At the r²SCAN level, ScPdZn (Cmcm) shows a room-temperature resistivity of 17 μΩ-cm.

At the r²SCAN level, orthorhombic BaAl₄O₇ (Pnma) shows a shear modulus of elasticity of 35 GPa and a Young's modulus E of 81 GPa.